1. RbMo3Se3 (space group P63/m), holes: HSE06 + SOC S at carrier concentration 1e+18 cm⁻³ and T = 600 K -2 μV/K, S at carrier concentration 1e+19 cm⁻³ and T = 600 K -1 μV/K, S at carrier concentration 1e+20 cm⁻³ and T = 600 K 2 μV/K
2. LiMgCrO4 (space group Cmcm, no. 63): r2SCAN+U calculated minimum vertical gap between the valence and conduction bands 0.72 eV
3. BaGa2Se4 (space group I422, no. 97): r2SCAN+rVV10 formation enthalpy -1.27 eV per atom
4. C8H7NO2 (space group P21, no. 4): hybrid DFT (HSE06) calculated minimum vertical gap between the valence and conduction bands 3.57 eV, calculated energy gap including spin-orbit interaction 3.51 eV
5. Hf2ON2 (space group P1, no. 1): r2SCAN shifted to the HSE06 gap refractive index (589 nm, 53° from c) 2.55, refractive index at 589 nm for light polarized at 46° to b 2.58, refractive index (589 nm, 48° from c) 2.58
6. TiPd3Cu (space group Cmcm, no. 63): DFT (r2SCAN) R at λ = 450 nm 61 %, R at λ = 550 nm 60 %, R at λ = 633 nm 59 %, R at λ = 650 nm 60 %
7. CoVO3 (space group P-1, no. 2): r2SCAN+U square root of the a-axis mean-square displacement of O at 298 K 0.070 Å, root mean square displacement (RMSD) of O along the crystallographic b axis at 298 K 0.072 Å, rms displacement of O along c at 298 K 0.076 Å
8. glaserite K1.5Na0.5SO4, negative charge carriers (e⁻): HSE06 + SOC S at carrier concentration 1e+18 cm⁻³ and T = 300 K -406 μV/K, S at carrier concentration 1e+19 cm⁻³ and T = 300 K -215 μV/K, S at carrier concentration 1e+20 cm⁻³ and T = 300 K -69 μV/K
9. La2Ni3RhGe4 (space group P-4m2): DFT (r2SCAN) ρλ figure of merit along the worst transport axis 41.1 ×10⁻¹⁶ Ω m², spin polarization P of the electric current 6 %
10. Ti4Ni2As3 (space group Amm2): DFT (r2SCAN) shear elastic modulus 83 GPa, Young's modulus 212 GPa
11. TlErMo2O8 (space group P-3m1, no. 164): DFT (r2SCAN) shortest Mo–O bond length 1.72 Å, shortest Er–O bond length 2.21 Å, shortest Tl–O bond length 2.97 Å
12. V5Se4 (space group I4/m, no. 87), +2.25% (001) biaxial strain: DFT (r2SCAN) volume 16.4 Å^3/atom